DFT results

Calculations on CaFe2O14P4 in P-1 with r2SCAN+U yield a S_vib at 50 K of 21 J/(mol K), a S_vib at 100 K of 82 J/(mol K), a S_vib at 200 K of 218 J/(mol K), a S_vib at 298 K of 338 J/(mol K), a S_vib at 600 K of 615 J/(mol K) and a S_vib at 1000 K of 857 J/(mol K).
Calculations on orthorhombic perovskite potassium calcium fluoride (KCaF3) with r²SCAN yield a S_vib at 50 K of 15.5 J/(mol K), a S_vib at 100 K of 49.0 J/(mol K), a S_vib at 200 K of 108.5 J/(mol K), a S_vib at 298 K of 151.5 J/(mol K), a S_vib at 600 K of 233.5 J/(mol K) and a S_vib at 1000 K of 296.5 J/(mol K).